| Compound | Symmetry | Functional | Piezoelectric coefficient e33 along the direction of its maximum [C m⁻²] | Maximum longitudinal piezoelectric coefficient d33 [pC/N] | g33,max [mV m/N] | Largest shear component of the piezoelectric tensor dij [pC/N] | Hydrostatic piezoelectric charge coefficient [pC/N] | Highest piezoelectric coupling k² for thickness-longitudinal vibration [%] |
|---|---|---|---|---|---|---|---|---|
| NaAlSiO4 | No. 82 | GGA-PBEsol | 0.40 | 5.8 | 110.4 | 15.7 | 0.0 | 3.1 |